Simulation summary

Task: estimate the r2SCAN meta-GGA result for Ag5Hf3 (space group #123).
Answer: worst-axis resistivity scaling figure of merit ρ0 × λ 17.5 ×10⁻¹⁶ Ω m²

Task: estimate the SCAN result for MgSnF6 (space group P-31c) (remark: doubtful: it includes the strain energy of another functional's geometry).
Answer: ΔHf -3.1 eV per atom

Task: estimate the r2SCAN+rVV10 with HSE06 band edges result for the F_{Te} defect in GaZnAgTe3 (space group #8) (lattice site 2a (0.5 0 0.73), growth environment most favourable for its incorporation).
Answer: formation energy with the Fermi level at midgap 1.87 eV

Q: What does MACE-MPA-0 (machine-learned potential) give for Pt3Mo (space group #166) (remark: without LO-TO splitting)?
A: The highest optical phonon frequency at Γ is 193 cm-1.